DFT results

K3ZnF6 (P-1) ((001) in-plane biaxial strain of -1.5%) was studied in PET-MAD-S 1.6 (machine-learned potential) (remark: without LO-TO splitting), where its highest-frequency Γ mode without LO–TO splitting equals 486 1/cm.
Within r²SCAN+rVV10, NaTl2PaBr8 (P2/m) is found to have a hole effective mass m_h* at 5° from [001] of 1.1 mₑ, a hole effective mass at 5° from the a* axis of 4.1 mₑ and a hole mass along the b-axis of 20 mₑ.
BeZnSeTe (Pmm2) was studied in DFT (r2SCAN), where its longest Zn bond length in the first coordination shell equals 2.594 Å.
Within r²SCAN+rVV10, a Sn(100) contact to 1L-α-In2Se3 (tetrahedral In down) is found to have a work per unit area to rigidly separate the interface of 0.309 J/m^2, an interlayer distance of 3.432 Å, a contact work function of 4.190 eV and a ΔE_vac on adding the sheet of 1.415 eV.
Within r²SCAN+SOC, Ti2CrSi2 (P4/mbm) is found to have an orbital moment of Ti for a-axis magnetisation of -0.007 Bohr magnetons.
Within DFT (PBEsol), Au4Co3 (I4/mmm) is found to have a frequency of the lowest Γ-point optical mode (negative values denote imaginary frequencies) of 39.05 1/cm.
Within HSEsol, VP4 (C2/c) is found to have a largest site-resolved magnetic moment of 1.82 Bohr magnetons and a saturation magnetisation μ_0M_s of 0.00 T.
Within DFT (r2SCAN), TiIr2Zn (Fm-3m) is found to have an optical reflectivity R at 450 nm of 45 %, an optical reflectivity R at 550 nm of 55 %, an optical reflectivity R at 633 nm of 59 % and an optical reflectivity R at 650 nm of 59 %.